DFT results

With SevenNet-l3i5 (machine-learned potential), we obtain for TaHfYO₆ in P3̄1c, no. 163 a lowest q = 0 optical phonon frequency ν_opt (minus sign if imaginary) of 63.87 1/cm.